{"compound": "TaAs2", "space_group": "No. 12", "method": "DFT (PBEsol)", "V/N [Å³/atom]": 17.7}
{"compound": "D022 TiAl3", "method": "PBEsol, quasi-harmonic to first order", "direction-averaged linear CTE at 300 K from PBEsol [10⁻⁶/K]": 11.0, "PBEsol mean coefficient of linear thermal expansion (CLTE) between 300 and 1000 K [10⁻⁶/K]": 12.1, "PBEsol Grüneisen parameter γ at 300 K": 1.52, "experiment": "linear thermal expansion coefficient = 14 10⁻⁶/K"}
{"compound": "wolframite-type InTaO4", "method": "DFT (r2SCAN)", "ε_∞": 4.50, "wavenumber of the lowest optical phonon at the Γ point [cm⁻¹]": 108, "highest zone-centre phonon wavenumber with the longitudinal-optical (LO) correction [cm⁻¹]": 821}
{"compound": "HgH2PO4", "space_group": "P21/c", "method": "HSE06+D3", "theoretical lowest direct bandgap [eV]": 4.74, "theoretical density [g/cc]": 4.84, "formation energy with respect to competing phases [meV atom⁻¹]": 12, "experiment": "density = 4.7 g/cm³ (single crystal)"}
{"compound": "CsNO3", "space_group": "No. 186", "method": "r²SCAN+rVV10", "theoretical density [g/cc]": 3.36, "formation energy with respect to competing phases [meV atom⁻¹]": 28, "cohesive energy per atom [eV/atom]": 3.94, "experiment": "CsNO3 (P31): density = 3.69 g/cm³ (298 K)"}
{"compound": "Lu2Rh3Pt", "space_group": "No. 166", "method": "DFT (PBEsol)", "theoretical density [g/cc]": 13.95, "electronic density of states at the Fermi level N(E_F) [per eV per atom]": 0.71}
{"compound": "Lu10Mg3Ti3O24", "space_group": "No. 2", "method": "r²SCANh", "total magnetic moment per atom [μB per atom]": 0.00}
{"compound": "CaMoPt", "space_group": "F-43m", "system": "wavelength: 633, thickness: 10", "method": "DFT (PBE)", "plasma energy (minimum over polarisation directions) [eV]": 3.06, "energy width ΔE of the transparent range above the lowest plasmon resonance [eV]": 0.00, "spectral reflectance at 633 nm [%]": 51, "−ε_1/ε_2 at 633 nm": 0.21, "CIE 1976 lightness (L*)": 74, "a* (+ red, − green)": 4}
{"compound": "anti-CdI2-type Ta2C", "system": "under 6 GPa", "method": "DFT (LDA)", "lowest zone-center optical phonon frequency (negative if imaginary) [cm⁻¹]": 135.0}
{"compound": "CaZn2Ga2", "space_group": "No. 139", "system": "wavelength: 633, thickness: 10", "method": "DFT (PBEsol)", "plasma energy (minimum over polarisation directions) [eV]": 5.94, "spectral reflectance at 633 nm [%]": 52, "−ε_1/ε_2 at 633 nm": 0.00, "CIE 1976 lightness (L*)": 80, "a* (+ red, − green)": -3, "CIELAB yellow-blue coordinate b*": 1}
{"compound": "RuBi4Br2", "space_group": "No. 12", "method": "r²SCAN+rVV10", "V/N [Å³/atom]": 31.4}
{"compound": "ScAlN2", "space_group": "No. 123", "method": "PET-OMAD-S (machine-learned potential)", "V/N [Å³/atom]": 9.9}